Calculations on the (13-3) surface of magnesium mercury telluride Mg2HgTe3 in Cc with r2SCAN+rVV10 yield a surface energy σ of 0.40 J/m2.
With r2SCAN, we obtain for the (001) surface of lanthanum palladium silicide LaPdSi2 in Cmcm a surface energy σ of 1.15 J/m2.
Calculations on the (001) surface of Ru3GaGe2 in P4/mmm with r2SCAN yield a surface energy σ of 1.75 J/m2.
Calculations on the (111) surface of AuPO4 in C2/c with r2SCAN yield a surface energy σ of 0.93 J/m2.